| Crystal | Symmetry | Case | Theory | Median mean free path (MFP) of heat-conducting phonons [nm] | Median group velocity of heat-carrying phonons [km/s] | Median lifetime of the phonons responsible for heat conduction [ps] |
|---|---|---|---|---|---|---|
| triclinic MgTiO3 | P-1 | T/K = 300 | r2SCAN | 58 | 3.7 | 14 |